First-principles data

| Compound | Space group | Theory | m*/m_DFT from DMFT | γ per formula unit (DMFT) [mJ/(mol K²)] | Highest DMFT-calculated instantaneous local moment along the quantization axis [μB] | Largest PM-state long-lived site magnetic moment along one axis calculated with DMFT [μB] | DMFT spectral gap in the paramagnetic state [eV] |
|---|---|---|---|---|---|---|---|
| ScVN₂ (scandium vanadium nitride) | Fd-3m | PBEsol+DMFT at 600 K, paramagnetic | 1.82 | 10.2 | 1.84 | 0.68 | 0.0 |